We ran PBEsol+DMFT on a (101̄0)-oriented PdNi₅ surface (space group P6̄2m, hexagonal) (3.8-Å-thick slab) and found that its largest lasting magnetic moment of any d shell in the paramagnetic regime is 0.801 μB, its maximum short-time (τ = 0) d-shell moment is 1.039 μB and its effective mass enhancement is 4.194.